formula & space group & functional & result \\
\hline
PbSi$_{2}$C$_{3}$ & P6$_{3}$mc, #186 & GGA-PBEsol & cell volume V 152.2 Å³; number of atoms in the cell 12; volume per atom 12.68 Å³ \\
C$_{7}$H$_{12}$INO & P$\bar{1}$, #2 & r²SCAN+rVV10 & cell volume V (Z = 2) 404.8 Å³ \\